Simulation summary

We ran r2SCAN+SOC on Pt₄Ni₄Fe₃ [Immm, no. 71] and found that its magnetic anisotropy constant K is 5.13 MJ/m³, its magnetocrystalline energy is 0.65 meV per magnetic atom, its μ₀H_K is 11 T, its κ (magnetic hardness) is 2.19, its upper bound on (BH)_max is 268 kJ/m³ and its spin contribution to the magnetization is 1.16 T.

We ran r2SCAN on GaAl2P2Sb [I-4m2] and found that its lowest zone-center optical phonon frequency (negative if imaginary) is 87.95 1/cm, its average lattice thermal conductivity at 300 K is 30.21 W/(m·K), its phonon thermal conductivity perpendicular to the c-axis at 300 K is 35.01 W/(m·K) and its isotopically pure lattice thermal conductivity κ_pure at 300 K, averaged over x, y and z is 31.20 W/(m·K).